TlGa2UBr8 in P2/m by r2SCAN+rVV10 → conventional cell volume 432.1 Å³, number of atoms in the cell 12
Sc2Hf2O7 in C2/m by HSE → unit-cell volume 318.8 Å³, number of atoms in the cell 22, volume per atom 14.49 Å³
Ag-In-Sn compound Ag2In2Sn in Cm, no. 8 by GGA-PBEsol → conventional cell volume (Z = 2) 214.9 Å³, volume per atom 21.49 Å³
S1 Se1 Sn1 in Ima2, no. 46 by optB88-vdW → volume of the unit cell (Z = 4) 374.8 Å³
Mn-Nb-Ga compound Mn2NbGa in Fm-3m, no. 225 by r2SCAN+rVV10 → volume of the unit cell 236.5 Å³, number of formula units Z 4
Al1 As3 Ga5 N3 in Pm, no. 6 by GGA-PBEsol → unit cell volume (Z = 1) 194.9 Å³
Ge1 N2 O1 Si1 in P2_1, no. 4 by MACE-MPA-0 (machine-learned potential) → unit cell volume 132.3 Å³, number of formula units Z 2, volume per atom 13.23 Å³
Ba4Pm2Cu5TaO14 in P4/mbm by r²SCAN → unit cell volume 733.2 Å³, number of atoms in the cell 52
Cs2Sn3Cl8 (cesium tin chloride) in C2/m, no. 12 by r2SCAN+rVV10 → unit-cell volume 893.1 Å³, number of formula units Z 2
Na3AuCo4O8 in Imm2 by GGA-PBEsol → unit-cell volume (Z = 2) 322.6 Å³
Cl4 Pd4 Te3 in P-1, no. 2 by HSE06+D3 → cell volume (Z = 2) 515.5 Å³
AuCuIn2Se4 (gold copper indium selenide) in I-4, no. 82 by r2SCAN+D3(BJ) → volume of the conventional unit cell 410.1 Å³, number of atoms in the cell 16
Ge1 Si9 in R3m, no. 160 by HISS → conventional cell volume (hexagonal axes) 604.2 Å³, number of formula units Z 3, volume per atom 20.14 Å³
Ca3AuAl3Ge2 in P-62m by AM05 → unit-cell volume 182.4 Å³, number of formula units Z 1
Ge1 Ni2 Si1 Ti2 in P2_1/m, no. 11 by GGA-PBE → unit cell volume 163.6 Å³, number of formula units Z 2, volume per atom 13.63 Å³
BaSrIrAl in Cm by r²SCAN → conventional cell volume 281.3 Å³, number of formula units Z 2
Ga1 O2 P1 S1 in P4mm, no. 99 by HSE06+D3 → cell volume (5 atoms) 66.15 Å³
KNaPt3Cu in R3m by r²SCAN → volume of the unit cell (hexagonal axes) 323.6 Å³, number of formula units Z 3, volume per atom 17.98 Å³
TaMo4 in I4/mmm by mBEEF → volume of the conventional unit cell (10 atoms) 157.1 Å³, volume per atom 15.71 Å³
MgHgTe2 (magnesium mercury telluride) in R3m, no. 160 by r2SCAN+rVV10 → unit cell volume (hexagonal axes) 408.5 Å³, number of formula units Z 3, volume per atom 34.04 Å³
Li6PdBr8 (lithium palladium bromide) in Fm-3m, no. 225 by r²SCAN → conventional cell volume 1316 Å³, number of atoms in the cell 60
Cu2ZnPbS2Se2 in Fmm2 by r²SCAN → unit cell volume (32 atoms) 711.7 Å³
SrCaTe4 (strontium calcium telluride) in P4/nbm, no. 125 by r²SCAN → unit cell volume 401.3 Å³, number of atoms in the cell 12
TiRuO4 in Cmmm by PET-OMat-S (machine-learned potential) → unit cell volume 129.7 Å³, number of atoms in the cell 12
ErCoGe2 (erbium cobalt germanide) in Cmcm, no. 63 by r²SCAN → conventional cell volume (16 atoms) 274.2 Å³
Ta3CrVC5 (tantalum chromium vanadium carbide) in R3m, no. 160 by GGA-PBE → volume of the conventional unit cell (hexagonal axes) 310.2 Å³, number of formula units Z 3, volume per atom 10.34 Å³
Cs2Al2P2S in C2/m by r²SCAN → volume of the conventional unit cell 391.4 Å³, number of atoms in the cell 14
LuNiC2 in Amm2 by rVV10 → volume of the unit cell 94.72 Å³, number of atoms in the cell 8
Ra2ScPuO6 (radium scandium plutonium oxide) in Fm-3m, no. 225 by r2SCAN+U → unit cell volume 627.6 Å³, number of formula units Z 4
S1 Se1 Zn2 in R-3m, no. 166 by PET-MAD-S 1.6 (machine-learned potential) → conventional cell volume (hexagonal axes) 418.5 Å³, number of formula units Z 6
Be24 Ge1 Te32 Zn7 in R3m, no. 160 by r2SCANh → unit cell volume (hexagonal axes) 4625 Å³, number of formula units Z 3
beta-CuCNS in P6_3mc, no. 186 by MACE-MPA-0 (machine-learned potential) → volume of the unit cell (Z = 2) 143.5 Å³